DFT results

PBEsol gives Sc2InN3 [I4/mmm] a lattice parameter a of 3.202 Å, a lattice constant c of 13.68 Å, a density ρ of 5.842 g/cm^3, an average nearest-neighbour interatomic distance of 2.217 Å, a minimum distance from N to its nearest neighbors of 2.194 Å and a maximum first-shell bond length around nitrogen of 2.349 Å.

r2SCAN gives Ca2NbMoO6 [P2_1/c] a density ρ of 5.00 g/cm^3 and a cohesive energy of 6.23 eV atom⁻¹.

r2SCAN predicts that K3U4O12 [P4mm] has a net spin moment of 0.00 Bohr magnetons per atom.

r²SCAN+U gives Ca4NiO5 [R-3m] a density ρ of 3.92 g/cm^3 and an energy relative to competing phases of 40 meV atom⁻¹.